| formula | space group | functional | formation energy [eV per atom] |
|---|---|---|---|
| strontium calcium tin sulfide (Sr4CaSnS6) | C2/m | r²SCAN | -2.10 |
| VCrFe2 intermetallic | F-43m | SevenNet-0 (machine-learned potential) | -0.05 |
| C4H10CuN12 | P2_1/c | r2SCAN+rVV10 | 0.09 |
| YNiCu4 intermetallic | P-6m2 | r²SCAN | -0.22 |
| ZnAg2SiS2Se2 | Fmm2 | HSE06 | -0.52 |
| zirconium nickel selenide (Zr6NiSe2) | P-62m | PBEsol | -0.80 |
| TiCrP | P-62m | r²SCAN | -0.94 |
| PdP3O9 | Cc | r²SCAN | -1.87 |
| Co2Sn3Pb | Pn-3m | PBEsol | 0.00 |
| Rb2KWO3F3 | Fmm2 | r²SCAN | -2.67 |
| lanthanum cobalt nitride (La6Co2N) | C2/m | r2SCAN+rVV10 | -0.29 |
| hafnium vanadium cobalt silicide (HfV3Co4Si4) | Pm | PBEsol | -0.71 |
| scandium silicide (Sc2Si) | P6_3/mmc | r²SCAN | -0.61 |
| copper zinc molybdenum oxide (Cu8Zn7Mo12O48) | P1 | r2SCAN+U | -1.67 |
| niobium vanadium phosphide (NbV2P) | Cmcm | PBEsol | -0.77 |
| Sc4CoRh3 intermetallic | P4/mmm | r²SCAN | -0.88 |